Computed values

quadruple perovskite SrCu3Sn4O12 was studied in r2SCAN, where its Sn quadrupolar asymmetry parameter ηQ equals 0.00, its principal EFG component Vzz at the O site equals -8.88 ×10²¹ V/m², its O quadrupolar asymmetry parameter ηQ equals 0.55, its O quadrupolar coupling constant CQ (absolute value) equals 5.49 MHz and its highest-frequency O NQR line equals 1.57 MHz.
Within r2SCAN, BaSr4Ca2 (space group #12) is found to have a Ba quadrupolar asymmetry parameter ηQ of 0.26 and a Ca quadrupolar asymmetry parameter ηQ of 0.24.
Hf2Hg (space group #139) was studied in r2SCAN, where its Hf quadrupolar asymmetry parameter ηQ equals 0.00.
Pt3AuB (space group #166) was studied in r2SCAN, where its B quadrupolar asymmetry parameter ηQ equals 0.00.
Ba6RhN (space group #12) was studied in r²SCAN+rVV10, where its Rh quadrupolar asymmetry parameter ηQ equals 0.96 and its N quadrupolar asymmetry parameter ηQ equals 0.76.
Tl2Hg3Se4 (space group #15) was studied in r²SCAN+rVV10, where its Tl quadrupolar asymmetry parameter ηQ equals 0.98.
Within r2SCAN, LiAgSnCl6 (space group #163) is found to have a Cl quadrupolar asymmetry parameter ηQ of 0.43, a Cl quadrupolar coupling constant CQ (absolute value) of 34.6 MHz and a highest-frequency Cl NQR line of 17.8 MHz.
Within r²SCAN+rVV10, LiPb2SbTe4 (space group P2/m) is found to have a Li quadrupolar asymmetry parameter ηQ of 0.17, a principal EFG component Vzz at the Sb site of -5.06 ×10²¹ V/m² and a Sb quadrupolar asymmetry parameter ηQ of 0.18.
CsLiMnTe2 (space group #119) was studied in r²SCAN+rVV10, where its Mn quadrupolar asymmetry parameter ηQ equals 0.00, its Mn quadrupolar coupling constant CQ (absolute value) equals 10.2 MHz, its highest-frequency Mn NQR line equals 3.05 MHz, its principal EFG component Vzz at the Te site equals 10.7 ×10²¹ V/m² and its Te quadrupolar asymmetry parameter ηQ equals 0.77.
Within r2SCAN, Rb2Zn3ScF12 (space group #166) is found to have a Sc quadrupolar asymmetry parameter ηQ of 0.00, a Sc quadrupolar coupling constant CQ (absolute value) of 8.87 MHz and a highest-frequency Sc NQR line of 1.90 MHz.
CoNi2Pt (space group #139) was studied in r2SCAN, where its Co quadrupolar asymmetry parameter ηQ equals 0.00, its principal EFG component Vzz at the Ni site equals -2.42 ×10²¹ V/m² and its Ni quadrupolar asymmetry parameter ηQ equals 0.00.
HfTiCu (space group I4mm) was studied in r2SCAN, where its Cu quadrupolar asymmetry parameter ηQ equals 0.00, its Cu quadrupolar coupling constant CQ (absolute value) equals 22.4 MHz and its highest-frequency Cu NQR line equals 11.2 MHz.